Calculations on RuSb₂(010) on Bi₂O₂Se(101) with r2SCAN+rVV10 yield a separation work of 0.368 J m⁻², a minimum atom–atom distance between film and substrate of 1.99 Å and an interface dipole (ID) of 1.40 eV. Calculations on Pm-3n Nb3Au(100) on Fd-3m YRh2(100) with r2SCAN+rVV10 yield a separation work of 4.90 J m⁻², a minimum atom–atom distance between film and substrate of 2.68 Å and a work function difference (film minus the substrate) of -0.37 eV.